DFT results

[r2SCAN+rVV10 with HSE06 band edges] LaRu2(110) (Fd-3m)/AlGaN2(100) (Pmc2_1) [wurtzite (11-20)] stack (remark: this method failed a lab check: a barrier's change between two metals on one substrate): electron barrier = 2.09 eV, hole barrier = 2.29 eV